First-principles data

When Ga3AlAs2Sb2 (R3m, No. 160) is calculated with r2SCAN, the unit-cell volume (hexagonal axes) is 622.3 Å³ and the number of formula units Z is 3.
When BiGaO3 (C2/m, No. 12) is calculated with PBE, the volume of the conventional unit cell (20 atoms) is 276.1 Å³.
We ran r2SCAN+rVV10 on Mg3Al2As4 (P-3m1, No. 164) and found that its conventional cell volume (Z = 1) is 200.7 Å³.
When MnFeCo2Pt6 (P21/m, No. 11) is calculated with SevenNet-l3i5 (machine-learned potential) (remark: not the ground state), the cell volume V (Z = 2) is 283.3 Å³.
When Mn3As (Cmcm) is calculated with r2SCAN, the volume of the unit cell is 226.4 Å³, the number of formula units Z is 4 and the volume per atom is 14.15 Å³.
We ran PBE on Pb2ZrNbO6 (P4/m) and found that its unit cell volume is 142.2 Å³ and its number of atoms in the cell is 10.
We ran SevenNet-l3i5 (machine-learned potential) on NaAuHPS4 (P1, No. 1) and found that its conventional cell volume is 203.5 Å³ and its number of atoms in the cell is 8.
We ran PBE on Rb2PbSnI6 (P4/mmm, No. 123) and found that its volume of the conventional unit cell is 508.8 Å³, its number of formula units Z is 1 and its volume per atom is 50.88 Å³.
When HfW2O8 (P-3m1) is calculated with HSE06, the unit-cell volume (Z = 1) is 192.6 Å³.
When BaAu3 (R-3m, No. 166) is calculated with r2SCAN, the unit cell volume (hexagonal axes, 12 atoms) is 315.4 Å³.
We ran rev-vdW-DF2 on ZrS2 (R-3m, No. 166) and found that its cell volume (hexagonal axes) is 408.5 Å³, its number of atoms in the cell is 18 and its volume per atom is 22.70 Å³.
When BaAgBi (P63/mmc, No. 194) is calculated with PBE, the cell volume is 205.6 Å³ and the number of formula units Z is 2.
When NaPd3B (P6/mmm) is calculated with r2SCAN, the conventional cell volume is 147.5 Å³ and the number of atoms in the cell is 10.
When ordered Cd0.6Hg0.4S0.6Se0.4 (R3m, No. 160) is calculated with PBEsol+D3, the cell volume V (hexagonal axes) is 757.4 Å³, the number of atoms in the cell is 30 and the volume per atom is 25.25 Å³.
When PtNi3Al4 (R3) is calculated with PET-OMat-S (machine-learned potential), the cell volume V (hexagonal axes, Z = 3) is 312.2 Å³.
We ran PBE on Ta5Cu3Si5 (Cm, No. 8) and found that its unit-cell volume (26 atoms) is 378.6 Å³.